DFT results

## tetragonal TiCu4Al3 (I4/mmm)
r²SCAN+SOC results
volume of the unit cell (16 atoms): 211.8 Å³
volume per atom: 13.24 Å³

## cubic perovskite lanthanum titanium trioxide
DFT-PBE results
volume of the unit cell (5 atoms): 61.87 Å³
volume per atom: 12.37 Å³

## orthorhombic tantalum pentoxide (Pbam)
SevenNet-l3i5 (machine-learned potential) results
unit-cell volume: 253.7 Å³
number of formula units Z: 2
volume per atom: 18.12 Å³

## tetragonal Ta3GeO8 (I-42m)
DFT-PBEsol results
unit cell volume: 263.2 Å³
number of atoms in the cell: 24

## orthorhombic TiV5 (Cmmm)
MEAM (force field) results
unit cell volume: 173.1 Å³
number of formula units Z: 2

## tetragonal MgGdPtGe2 (I-4m2)
DFT-PBEsol results
unit cell volume: 185.1 Å³
number of atoms in the cell: 10

## rhombohedral ScHf2Zr4 (R-3m)
DFT-PBEsol results
unit cell volume (hexagonal axes, Z = 3): 469.5 Å³
volume per atom: 22.36 Å³

## Al8P2As3Sb3 (P3m1)
DFT (LDA) results
unit cell volume: 387.4 Å³
number of formula units Z: 1

## monoclinic BaSrCaLaTe4 (P2/m)
BEEF-vdW results
conventional cell volume (8 atoms): 300.3 Å³

## hexagonal Zr6GaAl (P-6m2)
DFT-PBEsol results
unit cell volume: 161.4 Å³
number of formula units Z: 1

## 1T-chromium ditelluride (P-3m1)
DFT (LDA) results
unit-cell volume (3 atoms): 69.57 Å³

## monoclinic Ga3InO6 (Cm)
DFT-PBE results
conventional cell volume: 236.2 Å³
number of atoms in the cell: 20

## tetragonal NaGaSe2 (I-42d)
DFT-PBEsol results
unit cell volume (16 atoms): 417.4 Å³
volume per atom: 26.09 Å³

## monoclinic TlAl3Te5 (Cc)
DFT-r2SCAN results
cell volume V (36 atoms): 1293 Å³

## Sc5Ag4Cd (P4/mmm)
r²SCAN+SOC results
conventional cell volume (Z = 1): 203.0 Å³
volume per atom: 20.30 Å³

## trigonal Hf2O (P-3m1)
DFT-r2SCAN results
volume of the conventional unit cell (3 atoms): 45.90 Å³
volume per atom: 15.30 Å³

## orthorhombic Ti3PN (Cmcm)
DFT-PBEsol results
conventional cell volume (20 atoms): 245.9 Å³

## rhombohedral La6MoO12 (R-3)
DFT-r2SCAN results
volume of the conventional unit cell (hexagonal axes): 912.0 Å³
number of atoms in the cell: 57
volume per atom: 16.00 Å³

## Mg2HfTiAg8 (Immm)
PET-OMAD-S (machine-learned potential) results
conventional cell volume (24 atoms): 411.7 Å³

## tetragonal Co2PtAl3 (P4/mmm)
rev-vdW-DF2 results
unit-cell volume (Z = 1): 74.85 Å³
volume per atom: 12.48 Å³

## hexagonal Ti6SiC4 (P6_3/mmc)
DFT-r2SCAN results
unit-cell volume (Z = 2): 264.4 Å³
volume per atom: 12.02 Å³

## cubic CsInH4 (F-43m)
SCAN+rVV10 results
volume of the unit cell (Z = 4): 518.2 Å³
volume per atom: 21.59 Å³

## Ag6Re2O8TeSe (P21)
DFT-r2SCAN results
cell volume (Z = 2): 722.2 Å³
volume per atom: 20.06 Å³

## hexagonal SnPF (P-6m2)
WC results
cell volume: 49.14 Å³
number of atoms in the cell: 3

## monoclinic BiCd2Cl7 (P2_1)
HSE06+D3 results
conventional cell volume (20 atoms): 590.4 Å³
volume per atom: 29.52 Å³

## orthorhombic La2Rh (Pnma)
DFT-r2SCAN results
unit cell volume (12 atoms): 394.6 Å³
volume per atom: 32.88 Å³

## monoclinic MgZnCd3O5 (Cm)
DFT-PBEsol results
cell volume: 284.1 Å³
number of formula units Z: 2
volume per atom: 14.20 Å³

## orthorhombic Pt4TiSi3 (Cmm2)
DFT-PBEsol results
remark: doubtful: the cells may differ in a second way, such as a distortion that only some of them made, so their differences needn't come from the stated change
unit cell volume: 235.5 Å³
number of atoms in the cell: 16

## trigonal In2Al4PAs5 (P3m1)
DFT-PBEsol results
volume of the unit cell: 231.4 Å³
number of atoms in the cell: 12

## tetragonal LaYV2O8 (I-4m2)
SevenNet-0+D3(BJ) (machine-learned potential) results
conventional cell volume: 346.9 Å³
number of atoms in the cell: 24

## monoclinic Ta2Ru2PtCo3 (C2/m)
DFT (LDA) results
unit cell volume: 208.2 Å³
number of atoms in the cell: 16

## monoclinic Ca2LaPt2 (P2_1/m)
DFT-r2SCAN results
volume of the conventional unit cell: 278.8 Å³
number of atoms in the cell: 10